## Sc2Al (space group P63/mmc)
PET-OMat, by thermodynamic integration results
melting point by a universal potential: 1485 K
heat of fusion by a universal potential: 56.4 kJ/mol
change of volume on melting by a universal potential: 4.1 %

## Eu6ClF13 (space group P3)
PET-OMat, by thermodynamic integration results
melting point by a universal potential: 735 K
heat of fusion by a universal potential: 98 kJ/mol
change of volume on melting by a universal potential: 1.1 %

## cubic Cd3ZnSe4 (space group P-43m, no. 215)
PET-MAD, by thermodynamic integration results
melting point by a universal potential: 1127 K
heat of fusion by a universal potential: 102.4 kJ/mol
change of volume on melting by a universal potential: -0.2 %

## hexagonal PtSn
PET-MAD, by thermodynamic integration results
melting point by a universal potential: 1486 K
heat of fusion by a universal potential: 58.0 kJ/mol
change of volume on melting by a universal potential: 4.0 %
expt.: melting point 1281 °C, or 1554 K (thermal analysis)

## orthorhombic Rh2Si (space group Pnma, no. 62)
PET-MAD, by thermodynamic integration results
melting point by a universal potential: 1824 K
heat of fusion by a universal potential: 68.1 kJ/mol
change of volume on melting by a universal potential: 5.5 %
expt.: melting point 1650 °C

## hexagonal Pd2Si
PET-MAD, by thermodynamic integration results
melting point by a universal potential: 1492 K
heat of fusion by a universal potential: 54.0 kJ/mol
change of volume on melting by a universal potential: 5.5 %
expt.: melting point 1400 °C (approximate)

## hexagonal Zr5GaSb3 (space group P6_3/mcm, no. 193)
PET-MAD, by thermodynamic integration results
melting point by a universal potential: 2076 K
heat of fusion by a universal potential: 319.5 kJ/mol
change of volume on melting by a universal potential: 10.6 %